DFT results

With r2SCAN meta-GGA, we obtain for NaFeTiTe3 in P-1 a hole mass (at 2° from a) of 0.46 m_e, a hole mass (at 18° from [01−1]) of 4.0 m_e and a hole mass (at 21° from [1−1−1]) of 13 m_e.